Computed values

Compound & Symmetry & Theory & Remark & Result \\
\hline
Ca4AsNSe & I4mm, No. 107 & r2SCAN+SOC & - & Seebeck coefficient at zero doping and 600 K with 1/τ(E) ∝ DOS(E) -700 μV K⁻¹; Seebeck coefficient at zero doping and 900 K with 1/τ(E) ∝ DOS(E) -541 μV K⁻¹ \\
Tc$_{2}$P$_{3}$ & C2/m, monoclinic & r2SCAN+SOC & The undoped crystal's own electrons and holes change the coefficient by 10 μV/K or more up to 10²¹ per cm³ at 300 K, up to 10²¹ at 600 K and up to 10²¹ at 900 K, and the second set's often at heavier doping and lower temperature too. Those values hang on the overlap, and on giving electrons and holes the same relaxation time. r2SCAN can close a real gap. HSE06 gives these bands no gap & Seebeck coefficient at zero doping and 300 K with 1/τ(E) ∝ DOS(E) 13 μV K⁻¹; Seebeck coefficient at zero doping and 600 K with 1/τ(E) ∝ DOS(E) 18 μV K⁻¹; Seebeck coefficient at zero doping and 900 K with 1/τ(E) ∝ DOS(E) 16 μV K⁻¹ \\
Bi2O3 & P63mc & r2SCAN+SOC & - & Seebeck coefficient at zero doping and 900 K with 1/τ(E) ∝ DOS(E) -946 μV K⁻¹ \\
BiAsS$_{3}$ & Pnma, orthorhombic & r2SCAN+SOC & The undoped crystal's own electrons and holes change the coefficient by 10 μV/K or more up to 10¹⁹ per cm³ at 900 K, and the second set's often at heavier doping and lower temperature too. Those values hang on the gap, and on giving electrons and holes the same relaxation time. r2SCAN usually makes a gap too narrow. HSE06 gives these bands a gap of 1.29 eV & Seebeck coefficient at zero doping and 600 K with 1/τ(E) ∝ DOS(E) -734 μV K⁻¹; Seebeck coefficient at zero doping and 900 K with 1/τ(E) ∝ DOS(E) -491 μV K⁻¹ \\
ilmenite AgBiO$_{3}$ & - & r2SCAN+SOC & The undoped crystal's own electrons and holes change the coefficient by 10 μV/K or more up to 10²¹ per cm³ at 300 K, up to 10²¹ at 600 K and up to 10²¹ at 900 K, and the second set's often at heavier doping and lower temperature too. Those values, of which some even have their sign reversed, hang on the overlap, and on giving electrons and holes the same relaxation time. r2SCAN can close a real gap. HSE06 gives these bands no gap & Seebeck coefficient at zero doping and 300 K with 1/τ(E) ∝ DOS(E) -78 μV K⁻¹; Seebeck coefficient at zero doping and 600 K with 1/τ(E) ∝ DOS(E) -67 μV K⁻¹; Seebeck coefficient at zero doping and 900 K with 1/τ(E) ∝ DOS(E) -57 μV K⁻¹ \\
Ag$_{2}$ZrTe$_{3}$ & C2/m, monoclinic & r2SCAN+SOC & The undoped crystal's own electrons and holes change the coefficient by 10 μV/K or more up to 10¹⁹ per cm³ at 600 K and up to 10²⁰ at 900 K, and the second set's often at heavier doping and lower temperature too. Those values hang on the gap, and on giving electrons and holes the same relaxation time. r2SCAN usually makes a gap too narrow & Seebeck coefficient at zero doping and 300 K with 1/τ(E) ∝ DOS(E) 620 μV K⁻¹; Seebeck coefficient at zero doping and 600 K with 1/τ(E) ∝ DOS(E) 208 μV K⁻¹; Seebeck coefficient at zero doping and 900 K with 1/τ(E) ∝ DOS(E) 84 μV K⁻¹ \\
GeP$_{2}$S$_{6}$ & R3, rhombohedral & HSE06+SOC & - & Seebeck coefficient at zero doping and 900 K with 1/τ(E) ∝ DOS(E) -924 μV K⁻¹ \\
RbPt$_{2}$Se$_{3}$ & R$\bar{3}$m, rhombohedral & r2SCAN+SOC & The undoped crystal's own electrons and holes change the coefficient by 10 μV/K or more up to 10¹⁹ per cm³ at 900 K, and the second set's often at heavier doping and lower temperature too. Those values, of which some even have their sign reversed, hang on the gap, and on giving electrons and holes the same relaxation time. r2SCAN usually makes a gap too narrow. HSE06 gives these bands a gap of 1.53 eV & Seebeck coefficient at zero doping and 600 K with 1/τ(E) ∝ DOS(E) -826 μV K⁻¹; Seebeck coefficient at zero doping and 900 K with 1/τ(E) ∝ DOS(E) -569 μV K⁻¹ \\
NbP$_{2}$ & C2/m, monoclinic & r2SCAN+SOC & The undoped crystal's own electrons and holes change the coefficient by 10 μV/K or more up to 10²⁰ per cm³ at 300 K, up to 10²¹ at 600 K and up to 10²¹ at 900 K, and the second set's often at heavier doping and lower temperature too. Those values, of which some even have their sign reversed, hang on the overlap, and on giving electrons and holes the same relaxation time. r2SCAN can close a real gap. HSE06 gives these bands no gap & Seebeck coefficient at zero doping and 300 K with 1/τ(E) ∝ DOS(E) -37 μV K⁻¹; Seebeck coefficient at zero doping and 600 K with 1/τ(E) ∝ DOS(E) -36 μV K⁻¹; Seebeck coefficient at zero doping and 900 K with 1/τ(E) ∝ DOS(E) -30 μV K⁻¹ \\
ScAgGe & P$\bar{6}$2m, hexagonal & r2SCAN+SOC & The undoped crystal's own electrons and holes change the coefficient by 10 μV/K or more up to 10²⁰ per cm³ at 300 K, up to 10²¹ at 600 K and up to 10²¹ at 900 K, and the second set's often at heavier doping and lower temperature too. Those values, of which some even have their sign reversed, hang on the overlap, and on giving electrons and holes the same relaxation time. r2SCAN can close a real gap. HSE06 gives these bands no gap & Seebeck coefficient at zero doping and 300 K with 1/τ(E) ∝ DOS(E) -17 μV K⁻¹; Seebeck coefficient at zero doping and 600 K with 1/τ(E) ∝ DOS(E) 4 μV K⁻¹; Seebeck coefficient at zero doping and 900 K with 1/τ(E) ∝ DOS(E) 18 μV K⁻¹ \\
ZrOTe & P4/nmm, tetragonal & r2SCAN+SOC & The undoped crystal's own electrons and holes change the coefficient by 10 μV/K or more up to 10¹⁸ per cm³ at 600 K and up to 10¹⁹ at 900 K, and the second set's often at heavier doping and lower temperature too. Those values hang on the gap, and on giving electrons and holes the same relaxation time. r2SCAN usually makes a gap too narrow. HSE06 gives these bands a gap of 1.04 eV & Seebeck coefficient at zero doping and 600 K with 1/τ(E) ∝ DOS(E) 508 μV K⁻¹; Seebeck coefficient at zero doping and 900 K with 1/τ(E) ∝ DOS(E) 348 μV K⁻¹ \\
Ba$_{5}$Sb$_{4}$ & Cmce, orthorhombic & r2SCAN+SOC & The undoped crystal's own electrons and holes change the coefficient by 10 μV/K or more up to 10¹⁹ per cm³ at 600 K and up to 10²⁰ at 900 K, and the second set's often at heavier doping and lower temperature too. Those values hang on the gap, and on giving electrons and holes the same relaxation time. r2SCAN usually makes a gap too narrow. HSE06 gives these bands a gap of 0.69 eV & Seebeck coefficient at zero doping and 300 K with 1/τ(E) ∝ DOS(E) 726 μV K⁻¹; Seebeck coefficient at zero doping and 600 K with 1/τ(E) ∝ DOS(E) 352 μV K⁻¹; Seebeck coefficient at zero doping and 900 K with 1/τ(E) ∝ DOS(E) 207 μV K⁻¹ \\
SnGe$_{3}$S$_{4}$ & Pm, monoclinic & r2SCAN+SOC & The undoped crystal's own electrons and holes change the coefficient by 10 μV/K or more up to 10¹⁸ per cm³ at 900 K, and the second set's often at heavier doping and lower temperature too. Those values hang on the gap, and on giving electrons and holes the same relaxation time. r2SCAN usually makes a gap too narrow. HSE06 gives these bands a gap of 1.45 eV & Seebeck coefficient at zero doping and 600 K with 1/τ(E) ∝ DOS(E) -618 μV K⁻¹; Seebeck coefficient at zero doping and 900 K with 1/τ(E) ∝ DOS(E) -473 μV K⁻¹ \\
BiZrO$_{4}$ & P$\bar{1}$, triclinic & r2SCAN+SOC & The undoped crystal's own electrons and holes change the coefficient by 10 μV/K or more up to 10¹⁸ per cm³ at 900 K, and the second set's often at heavier doping and lower temperature too. Those values hang on the gap, and on giving electrons and holes the same relaxation time. r2SCAN usually makes a gap too narrow. HSE06 gives these bands a gap of 2.26 eV & Seebeck coefficient at zero doping and 900 K with 1/τ(E) ∝ DOS(E) -818 μV K⁻¹ \\
Zr3Al4C6 & R-3m & HSE06+SOC & - & Seebeck coefficient at zero doping and 300 K with 1/τ(E) ∝ DOS(E) -20 μV K⁻¹; Seebeck coefficient at zero doping and 600 K with 1/τ(E) ∝ DOS(E) -29 μV K⁻¹; Seebeck coefficient at zero doping and 900 K with 1/τ(E) ∝ DOS(E) -38 μV K⁻¹ \\
CdGaSbSe & R3m, rhombohedral & r2SCAN+SOC & The undoped crystal's own electrons and holes change the coefficient by 10 μV/K or more up to 10¹⁸ per cm³ at 600 K and up to 10¹⁸ at 900 K, and the second set's often at heavier doping and lower temperature too. Those values hang on the gap, and on giving electrons and holes the same relaxation time. r2SCAN usually makes a gap too narrow. HSE06 gives these bands a gap of 0.74 eV & Seebeck coefficient at zero doping and 300 K with 1/τ(E) ∝ DOS(E) -691 μV K⁻¹; Seebeck coefficient at zero doping and 600 K with 1/τ(E) ∝ DOS(E) -370 μV K⁻¹; Seebeck coefficient at zero doping and 900 K with 1/τ(E) ∝ DOS(E) -254 μV K⁻¹ \\
Sr4N2S & Cmcm & r2SCAN+SOC & The undoped crystal's own electrons and holes change the coefficient by 10 μV/K or more up to 10¹⁹ per cm³ at 900 K, and the second set's often at heavier doping and lower temperature too. Those values, of which some even have their sign reversed, hang on the gap, and on giving electrons and holes the same relaxation time. r2SCAN usually makes a gap too narrow. HSE06 gives these bands a gap of 1.32 eV & Seebeck coefficient at zero doping and 600 K with 1/τ(E) ∝ DOS(E) -719 μV K⁻¹; Seebeck coefficient at zero doping and 900 K with 1/τ(E) ∝ DOS(E) -475 μV K⁻¹ \\
Sn$_{3}$S$_{4}$ & C2/m, monoclinic & HSE06+SOC & - & Seebeck coefficient at zero doping and 600 K with 1/τ(E) ∝ DOS(E) -489 μV K⁻¹; Seebeck coefficient at zero doping and 900 K with 1/τ(E) ∝ DOS(E) -362 μV K⁻¹ \\
Cu$_{2}$CdGeSe$_{2}$S$_{2}$ & C2, monoclinic & r2SCAN+SOC & The undoped crystal's own electrons and holes change the coefficient by 10 μV/K or more up to 10¹⁸ per cm³ at 600 K and up to 10¹⁹ at 900 K, and the second set's often at heavier doping and lower temperature too. Those values, of which some even have their sign reversed, hang on the gap, and on giving electrons and holes the same relaxation time. r2SCAN usually makes a gap too narrow. HSE06 gives these bands a gap of 1.18 eV & Seebeck coefficient at zero doping and 300 K with 1/τ(E) ∝ DOS(E) -701 μV K⁻¹; Seebeck coefficient at zero doping and 600 K with 1/τ(E) ∝ DOS(E) -326 μV K⁻¹; Seebeck coefficient at zero doping and 900 K with 1/τ(E) ∝ DOS(E) -204 μV K⁻¹ \\
Cu$_{2}$ZnSnS$_{4}$ & Pmn2$_{1}$, orthorhombic & r2SCAN+SOC & The undoped crystal's own electrons and holes change the coefficient by 10 μV/K or more up to 10¹⁹ per cm³ at 600 K and up to 10²⁰ at 900 K, and the second set's often at heavier doping and lower temperature too. Those values, of which some even have their sign reversed, hang on the gap, and on giving electrons and holes the same relaxation time. r2SCAN usually makes a gap too narrow. HSE06 gives these bands a gap of 1.22 eV & Seebeck coefficient at zero doping and 300 K with 1/τ(E) ∝ DOS(E) -643 μV K⁻¹; Seebeck coefficient at zero doping and 600 K with 1/τ(E) ∝ DOS(E) -314 μV K⁻¹; Seebeck coefficient at zero doping and 900 K with 1/τ(E) ∝ DOS(E) -206 μV K⁻¹ \\
PbTi$_{2}$O$_{6}$ & C2/m, monoclinic & r2SCAN+SOC & The undoped crystal's own electrons and holes change the coefficient by 10 μV/K or more up to 10¹⁸ per cm³ at 900 K, and the second set's often at heavier doping and lower temperature too. Those values hang on the gap, and on giving electrons and holes the same relaxation time. r2SCAN usually makes a gap too narrow. HSE06 gives these bands a gap of 2.24 eV & Seebeck coefficient at zero doping and 900 K with 1/τ(E) ∝ DOS(E) -779 μV K⁻¹ \\
InGaN2 & I-42d & r2SCAN+SOC & The undoped crystal's own electrons and holes change the coefficient by 10 μV/K or more up to 10¹⁹ per cm³ at 900 K, and the second set's often at heavier doping and lower temperature too. Those values hang on the gap, and on giving electrons and holes the same relaxation time. r2SCAN usually makes a gap too narrow. HSE06 gives these bands a gap of 1.50 eV & Seebeck coefficient at zero doping and 600 K with 1/τ(E) ∝ DOS(E) -596 μV K⁻¹; Seebeck coefficient at zero doping and 900 K with 1/τ(E) ∝ DOS(E) -373 μV K⁻¹ \\
HfPdSi & Pnma & HSE06+SOC & - & Seebeck coefficient at zero doping and 300 K with 1/τ(E) ∝ DOS(E) -12 μV K⁻¹; Seebeck coefficient at zero doping and 600 K with 1/τ(E) ∝ DOS(E) -27 μV K⁻¹; Seebeck coefficient at zero doping and 900 K with 1/τ(E) ∝ DOS(E) -32 μV K⁻¹ \\
Sr$_{3}$LaP$_{3}$ & P2$_{1}$3, cubic & r2SCAN+SOC & - & Seebeck coefficient at zero doping and 900 K with 1/τ(E) ∝ DOS(E) 747 μV K⁻¹ \\